r²SCAN+SOC gives LaCr4N4 [I4/m] a mL(Cr) with spins along the a direction of -0.017 μ_B.

DFT-r2SCAN gives Cu5Sc6 [Immm] a real part of the dielectric function at 633 nm of -3.4 and an absorptive part ε2 of the complex permittivity for 633 nm light of 8.6.

r²SCAN+rVV10 with HSE06 band edges gives a MoSe2/WSTe heterobilayer a CBO (MoSe2 − WSTe) of -0.776 eV.

DFT-r2SCAN predicts that CrNp2S6 [P2_1/c] has a net magnetization of 0.9 μ_B/atom.

r²SCAN+SOC predicts that n-type conduction in Bi3O6Sc [P2_1/c] has a peak thermoelectric power factor per relaxation time at 300 K of 6.9 ×10¹⁰ W/(m K² s), a peak thermoelectric power factor per relaxation time at 600 K of 17 ×10¹⁰ W/(m K² s) and a peak thermoelectric power factor per relaxation time at 900 K of 26 ×10¹⁰ W/(m K² s).

HSE03 gives Ca3In3MgSr [R-3m] (R-3m order with 50% unlike pairs) a computed electronic band gap of 0.0 eV.

DFT-PBEsol predicts that AlCdCsP2 [C2/m] has a me* of 0.20 m0.

r²SCAN+rVV10 gives ottemannite tin sesquisulfide [Pnma] (at 300 K) a lattice heat conductivity of 2.2 W/m-K, an isotopically pure lattice thermal conductivity of 2.2 W/m-K, a lattice thermal conductivity at a crystallite size of 100 nm of 1.7 W/m-K, a lattice thermal diffusivity αL of 1.3 mm²/s, a heat capacity at constant volume (Cv) of 1.61 MJ/(m³ K) and a heat-capacity-weighted anharmonic phonon linewidth as a percentage of frequency of 2.3.

PET-OMAD-S (machine-learned potential) predicts that Nb [Fddd] (+1.5% biaxial strain in the (010) plane) has an E_strain of 3.955 meV atom⁻¹ and a mean in-plane stress (negative in compression) of 2.262 GPa.

r²SCAN+rVV10 gives the Ti(10-10)/monolayer MoS2 junction (remark: the sheet didn't stay whole) an unrelaxed work of separation W_sep of 5.34 J m-2, a work function Φ of the contact of 3.80 eV and a ΔE_vac on adding the sheet of 1.41 eV.

diffusion Monte Carlo on cohesion (with LDA's fixed nodes) gives AlBO3 [Pbcn] a cohesive energy E_coh from diffusion quantum Monte Carlo of 6.56 eV per atom.

DFT-r2SCAN gives Nb2O17Zr6 [C2] a net magnetization of 0.0 μ_B/atom.